## NpK2Cl6 (space group No. 12)
r2SCAN+rVV10 results
theoretical band gap: 1.77 eV

## Bi2La3Te (space group No. 71), (100)-oriented surface, t_film = 9.2 Å
r2SCAN results
DOS within ~0.2 eV of E_F: 0.566 states/eV per atom